Computed values

## Ba2GaSn6 (Fm-3m)
DFT (r2SCAN) results
absorption of a small sphere in water (400 to 700 nm): 12 μm²/μm³
absorption of a small sphere in water (700 to 1350 nm): 3.9 μm²/μm³

## Sr-Ru-Ga compound SrRuGa3 (C2/m)
DFT (r2SCAN) results
absorption of a small sphere in water (400 to 700 nm): 11 μm²/μm³
absorption of a small sphere in water (700 to 1350 nm): 3.2 μm²/μm³

## Rh-Bi compound RhBi3 (Im-3)
r2SCAN+rVV10 results
absorption of a small sphere in water (400 to 700 nm): 12 μm²/μm³
absorption of a small sphere in water (700 to 1350 nm): 2.5 μm²/μm³

## VRh6Sn (P4/mmm)
DFT (r2SCAN) results
absorption of a small sphere in water (400 to 700 nm): 7.6 μm²/μm³
absorption of a small sphere in water (700 to 1350 nm): 2.2 μm²/μm³

## Rh-Ir compound RhIr5 (P4/mmm)
DFT (r2SCAN) results
absorption of a small sphere in water (400 to 700 nm): 6.7 μm²/μm³
absorption of a small sphere in water (700 to 1350 nm): 1.8 μm²/μm³

## HgGeS (Pmmn)
r2SCAN+rVV10 results
absorption of a small sphere in water (400 to 700 nm): 9.3 μm²/μm³
absorption of a small sphere in water (700 to 1350 nm): 1.4 μm²/μm³

## LaNiP2 (I-4m2)
DFT (r2SCAN) results
absorption of a small sphere in water (400 to 700 nm): 14 μm²/μm³
absorption of a small sphere in water (700 to 1350 nm): 10 μm²/μm³

## La-Au-Zn compound La2Au3Zn2 (Cmcm)
DFT (r2SCAN) results
absorption of a small sphere in water (400 to 700 nm): 24 μm²/μm³
absorption of a small sphere in water (700 to 1350 nm): 4.8 μm²/μm³

## V-Ru-Rh-Ga compound VRuRhGa (P4mm)
DFT (r2SCAN) results
absorption of a small sphere in water (400 to 700 nm): 7.7 μm²/μm³
absorption of a small sphere in water (700 to 1350 nm): 3.7 μm²/μm³

## Y2MgZn (P4/mmm)
DFT (r2SCAN) results
absorption of a small sphere in water (400 to 700 nm): 20 μm²/μm³
absorption of a small sphere in water (700 to 1350 nm): 6.2 μm²/μm³

## Ba-Sr-Pt-Al compound BaSrPtAl (R3m)
r2SCAN+rVV10 results
absorption of a small sphere in water (400 to 700 nm): 42 μm²/μm³
absorption of a small sphere in water (700 to 1350 nm): 8.0 μm²/μm³

## Ba-Ag-Sn compound Ba2AgSn3 (Fmmm)
DFT (r2SCAN) results
absorption of a small sphere in water (400 to 700 nm): 14 μm²/μm³
absorption of a small sphere in water (700 to 1350 nm): 4.7 μm²/μm³